Simulation summary

Q: What does r2SCAN meta-GGA give for RbZn3F9 (space group P6/mmm)?
A: The V/N is 13.9 A^3/atom.

Q: What does r2SCAN meta-GGA give for Ba2O6SbTm (space group No. 225)?
A: The average Bader volume of Ba is 22.4 Å^3, the average Bader volume of Tm is 11.7 Å^3, the average Bader volume of Sb is 8.7 Å^3 and the average Bader volume of O is 13.6 Å^3.

Task: estimate the r²SCAN+SOC result for electrons in Mg6SiO8 (space group Fm-3m).
Answer: peak τ-scaled power factor σS²/τ at 300 K 2.6 ×10¹⁰ W/(m K² s), peak τ-scaled power factor σS²/τ at 600 K 7.3 ×10¹⁰ W/(m K² s) and peak τ-scaled power factor σS²/τ at 900 K 13 ×10¹⁰ W/(m K² s)

Task: estimate the r²SCAN with HSE06 band edges result for barium on the potassium site (BaK) in KP3Zn4 (space group No. 166) (at the defect's most favorable μ limit) (remark: further charges may be stable).
Answer: formation energy with the Fermi level at midgap 0.71 eV